DFT results

When LiY2AlO [P4/mmm] is calculated with r²SCAN, the ρλ product along the least favorable axis is 76.0 ×10⁻¹⁶ Ω m².
We ran r²SCAN on Pr3Au6Sn5 [Pmmn] and found that its ρλ product along the least favorable axis is 42.1 ×10⁻¹⁶ Ω m².